Computed values

Q: What does r²SCAN give for Cu2Au5Si (Cmcm)?
A: The interband ε2 (0.5 eV) is 109, the interband ε2 (0.75 eV) is 73, the interband ε2 (1 eV) is 47, the interband ε2 (1.25 eV) is 37, the interband ε2 (1.5 eV) is 31 and the interband ε2 (2 eV) is 15.